DFT results

| compound | symmetry | functional | result |
|---|---|---|---|
| tetragonal Ca2MgRh4Ga3 | P-4m2, No. 115 | r2SCAN | electrons per atom (filled shells, Rh 4d) 8.6; band centre from the Fermi level (filled shells, Rh 4d) -2.10 eV; electrons per atom (filled shells, Ga 4s) 1.3; band centre from the Fermi level (filled shells, Ga 4s) -6.69 eV; electrons per atom (filled shells, Ga 4p) 2.3; band centre from the Fermi level (filled shells, Ga 4p) -2.81 eV |
| Hf2TaPt9 | P4/mmm | r2SCAN | electrons per atom (filled shells, Hf 5d) 2.9; band centre from the Fermi level (filled shells, Hf 5d) -4.89 eV; electrons per atom (filled shells, Ta 5d) 3.8; band centre from the Fermi level (filled shells, Ta 5d) -4.60 eV; electrons per atom (filled shells, Pt 5d) 8.9; band centre from the Fermi level (filled shells, Pt 5d) -4.68 eV |
| hexagonal Ti3Pt2In3 | P-62m, No. 189 | r2SCAN | electrons per atom (filled shells, In 5p) 2.4; band centre from the Fermi level (filled shells, In 5p) -3.43 eV |
| ZnAl2Se4 | Fd-3m | r2SCAN | electrons per atom (filled shells, Zn 3d) 10; band centre from the valence band top (filled shells, Zn 3d) -6.52 eV; electrons per atom (filled shells, Al 3p) 1.7; electrons per atom (filled shells, Se 4p) 4.7; band centre from the valence band top (filled shells, Se 4p) -2.41 eV |
| triclinic LiBaNpF8 | P1, No. 1 | r2SCAN+U | electrons per atom (filled shells, Ba 5p) 5.9; band centre from the valence band top (filled shells, Ba 5p) -9.38 eV; electrons per atom (filled shells, Np 6d) 1.3; band centre from the valence band top (filled shells, Np 6d) -3.70 eV; electrons per atom (filled shells, Np 5f) 3.3; band centre from the valence band top (filled shells, Np 5f) -1.53 eV |
| La6Ni2Ir | P21/c | r2SCAN | electrons per atom (filled shells, La 5d) 2.2; band centre from the Fermi level (filled shells, La 5d) -1.67 eV; electrons per atom (filled shells, La 4f) 0.2; band centre from the Fermi level (filled shells, La 4f) -1.71 eV; electrons per atom (filled shells, Ni 3d) 8.8; band centre from the Fermi level (filled shells, Ni 3d) -1.97 eV |
| triclinic Fe3IBr7 | P1, No. 1 | r2SCAN+U+rVV10 | electrons per atom (filled shells, Fe 3d) 6.0; band centre from the valence band top (filled shells, Fe 3d) -5.24 eV; electrons per atom (filled shells, I 5p) 5.2; band centre from the valence band top (filled shells, I 5p) -2.13 eV; electrons per atom (filled shells, Br 4p) 5.5; band centre from the valence band top (filled shells, Br 4p) -2.04 eV |
| triclinic CrB6H16 | P-1, No. 2 | r2SCAN+rVV10 | electrons per atom (filled shells, Cr 3d) 4.7; band centre from the valence band top (filled shells, Cr 3d) -1.97 eV; electrons per atom (filled shells, B 2p) 2.5; band centre from the valence band top (filled shells, B 2p) -4.57 eV; electrons per atom (filled shells, H 1s) 0.8; band centre from the valence band top (filled shells, H 1s) -4.87 eV |
| TlCdHfF7 | Cmcm | r2SCAN | electrons per atom (filled shells, Hf 5d) 1.4; band centre from the valence band top (filled shells, Hf 5d) -3.42 eV; electrons per atom (filled shells, F 2p) 5.6; band centre from the valence band top (filled shells, F 2p) -2.38 eV |
| hexagonal LaZn3As3 | P6_3/m, No. 176 | r2SCAN+rVV10 | electrons per atom (filled shells, La 5d) 2.1; electrons per atom (filled shells, La 4f) 0.3; band centre from the valence band top (filled shells, La 4f) -1.85 eV; electrons per atom (filled shells, Zn 3d) 10; band centre from the valence band top (filled shells, Zn 3d) -7.51 eV; electrons per atom (filled shells, As 4s) 1.7 |
| BaNiAuGa2 | P4/nmm | r2SCAN | electrons per atom (filled shells, Ba 5p) 5.9; band centre from the Fermi level (filled shells, Ba 5p) -13.35 eV; electrons per atom (filled shells, Ni 3d) 8.9; band centre from the Fermi level (filled shells, Ni 3d) -1.64 eV; electrons per atom (filled shells, Au 5d) 9.6; band centre from the Fermi level (filled shells, Au 5d) -4.92 eV |
| monoclinic K2HgReCl8 | P2/m, No. 10 | r2SCAN+rVV10 | electrons per atom (filled shells, Cl 3p) 5.5; band centre from the valence band top (filled shells, Cl 3p) -2.71 eV |